First-principles data

ordered Ba<sub>0.8</sub>Sr<sub>0.2</sub>Te in R-3m, +2.4% uniaxial strain parallel to [0001]; HSE06; softest optical mode frequency at q = 0 (negative if unstable) 33.55 1/cm